First-principles data

Calculations on Nb5TaP6 (Pmm2) with DFT (PBEsol) yield a unit cell volume of 186.8 Å³ and a number of formula units Z of 1.

With vdW-DF-cx, we obtain for HfTaSe4 (P2/m) a unit cell volume of 139.4 Å³, a number of atoms in the cell of 6 and a volume per atom of 23.24 Å³.

With r²SCAN+D3(BJ), we obtain for ordered Sc2Se1.5Te1.5 (C2/m) a unit-cell volume of 536.9 Å³ and a number of atoms in the cell of 20.

With revPBE, we obtain for ordered PbGe0.5Si0.5 (R3m) a cell volume V (hexagonal axes) of 401.0 Å³ and a number of atoms in the cell of 12.

With rev-vdW-DF2, we obtain for SnSiCrO6 (R3) a cell volume (hexagonal axes) of 286.7 Å³ and a number of atoms in the cell of 27.

With hybrid DFT (HSE06), we obtain for Be2Hg2MgSe5 (I-4m2) a cell volume V of 467.2 Å³, a number of atoms in the cell of 20 and a volume per atom of 23.36 Å³.

With DFT (r2SCAN), we obtain for CNTSe (C2) a unit-cell volume of 356.2 Å³, a number of atoms in the cell of 16 and a volume per atom of 22.26 Å³.

Calculations on PdSc6Si2 (P-62m) with DFT (PBEsol) yield a unit-cell volume of 178.4 Å³ and a number of formula units Z of 1.

With SOGGA, we obtain for ZrHfN (Pmn21) a unit cell volume of 91.68 Å³ and a number of formula units Z of 2.

With DFT (r2SCAN), we obtain for Pt7MgAs2 (I4/mmm) a unit cell volume of 325.4 Å³ and a number of atoms in the cell of 20.

With DFT (r2SCAN), we obtain for SrGeB2O6 (R-3) a conventional cell volume (hexagonal axes, Z = 3) of 324.6 Å³ and a volume per atom of 10.82 Å³.

With DFT (r2SCAN), we obtain for Al2FeSc6 (Fm-3m) a volume of the unit cell of 770.8 Å³ and a number of atoms in the cell of 36.

Calculations on AuPtBaGe2 (I-4m2) with r²SCAN+SOC yield a unit cell volume (10 atoms) of 225.3 Å³ and a volume per atom of 22.53 Å³.

With rSCAN, we obtain for Co2HfSi2 (I4/mmm) a unit cell volume of 130.2 Å³ and a number of atoms in the cell of 10.

Calculations on CaTcF6 (P312) with PET-MAD-S 1.6 (machine-learned potential) yield a volume of the unit cell (Z = 1) of 116.5 Å³.

With PET-OMAD-S (machine-learned potential), we obtain for NbAgSeS2 (Cmc21) a volume of the unit cell (Z = 4) of 369.4 Å³.

With GFN1-xTB (tight binding), we obtain for HgCu2Br4 (I-42m) a volume of the conventional unit cell of 397.0 Å³ and a number of atoms in the cell of 14.

Calculations on LaGaWO6 (P2/c) with DFT (r2SCAN) yield a volume of the unit cell (Z = 2) of 247.3 Å³.

Calculations on Mg2NaKP2 (P4mm) with DFT (r2SCAN) yield a unit-cell volume of 139.8 Å³ and a number of formula units Z of 1.

With DFT (r2SCAN), we obtain for CsAg3S2 (C2/m) a conventional cell volume (24 atoms) of 586.8 Å³.

With LDA+U, we obtain for Cu2CaO2 (I41/amd) a unit cell volume of 243.4 Å³, a number of formula units Z of 4 and a volume per atom of 12.17 Å³.

With DFT (r2SCAN), we obtain for SnAlNb4C2 (P-6m2) a volume of the unit cell (8 atoms) of 121.6 Å³ and a volume per atom of 15.20 Å³.

With r²SCAN+rVV10, we obtain for CuThPO (P4/nmm) a unit cell volume (Z = 2) of 124.6 Å³ and a volume per atom of 15.57 Å³.

With BLYP, we obtain for NbTaK2O6 (R3m) a cell volume V (hexagonal axes) of 409.2 Å³, a number of formula units Z of 3 and a volume per atom of 13.64 Å³.